Simulation summary

## HfNiPt2 (space group I4/mmm)
PET-OMat-S (machine-learned potential) results
compression modulus: 210 GPa

## wolframite-type gallium tantalate, -1% biaxial strain in the (010) plane
HSE06+BSE results
remark: doubtful: the k-points may have missed a band edge, or a crossing of bands
binding energy E_b of the lowest-energy direct exciton: 0.568 eV

## (001) melilite-type barium magnesium disilicate surface
r2SCAN+rVV10 results
remark: about 3.3 eV more on a face of like energy
surface electron affinity at the semilocal level: -1.81 eV
surface ionization potential (semilocal DFT): 3.35 eV

## AgAu3Mg2 (space group P4/mmm)
r²SCAN results
(ρλ)_max (worst transport axis): 10.3 ×10⁻¹⁶ Ω m²

## (001) Ca2GaO6Ru surface (space group P21/c), outermost layer Ca2O2, subsurface 2 O, from the bulk band edges
r²SCAN results
surface electron affinity: 2.76 eV

## CaMgS2 (space group R-3m)
r²SCAN results
computed min. direct gap: 4.20 eV

## YW2B6 (space group P6/mmm)
optB88-vdW results
DOS near E_F (about ±0.2 eV): 0.434 states/eV per atom

## HgKLiTe2 (space group I-4m2)
DD-r2SCANH with spin-orbit coupling results
E_g^dir − E_g (DD-r2SCANH): 0.00 eV

## HgAl2Te4 (space group I-4), holes
r2SCAN + SOC results
Seebeck coefficient at room temperature and a carrier concentration of 1e+18 cm⁻³: 403 μV/K
Seebeck coefficient at room temperature and a carrier concentration of 1e+19 cm⁻³: 230 μV/K
Seebeck coefficient at room temperature and a carrier concentration of 1e+20 cm⁻³: 128 μV/K
Seebeck coefficient at room temperature and a carrier concentration of 1e+21 cm⁻³: 51 μV/K

## CeP2S7Tl (space group P21/c)
r2SCAN+rVV10 results
spontaneous magnetization: 0.043 T

## BaCaGeSe4 (space group P21/m)
HSE results
computed min. direct gap: 2.59 eV
computed E_g (with SOC): 2.39 eV

## BaIn2PtRh (space group P4/nmm)
r²SCAN results
volume-normalized absorption cross section of a small nanosphere in water (400–700 nm): 24 μm²/μm³
volume-normalized absorption cross section of a small nanosphere in water (700–1350 nm): 5.4 μm²/μm³